First-principles data

r2SCAN+rVV10 with HSE06 band edges run on SnNb2O6(100) covered by Cu3Sn(100) (remark: this method failed a lab check: a barrier's change between two metals on one substrate) finished: electron barrier height = 0.70 eV, hole barrier height = 1.78 eV
r2SCAN+rVV10 with HSE06 band edges run on monoclinic Al2O3(100) covered by PaAs2(001) (remark: this method failed a lab check: a barrier's change between two metals on one substrate) finished: electron barrier height = 3.53 eV, hole barrier height = 3.11 eV
r2SCAN+rVV10 with HSE06 band edges run on Fm-3m Al(100) on P42/mnm FeGa3(001) (remark: this method failed a lab check: a barrier's change between two metals on one substrate) finished: electron barrier height = 0.40 eV, hole barrier height = 0.52 eV
r2SCAN+rVV10 with HSE06 band edges run on CaCO3(0001) covered by Ti2AlN(0001) (remark: this method failed a lab check: a barrier's change between two metals on one substrate) finished: electron barrier height = 2.03 eV, hole barrier height = 5.11 eV
r2SCAN+rVV10 with HSE06 band edges run on HfS2(0001) covered by Pt2Si(101) (remark: this method failed a lab check: a barrier's change between two metals on one substrate) finished: electron barrier height = 0.30 eV, hole barrier height = 1.54 eV
r2SCAN with HSE06 band edges run on 3C-SiC(110) with a Pt3Zn overlayer (remark: this method failed its lab check) finished: electron barrier height = 0.60 eV, hole barrier height = 1.62 eV
r2SCAN with HSE06 band edges run on CdSe(000-1) with a VPt3 overlayer (remark: this method failed its lab check) finished: electron barrier height = 0.67 eV, hole barrier height = 0.75 eV
r2SCAN+rVV10 with HSE06 band edges run on Ag3PSe4(010) covered by PtSn(10-11) (remark: this method failed a lab check: a barrier's change between two metals on one substrate) finished: electron barrier height = 0.62 eV, hole barrier height = 0.71 eV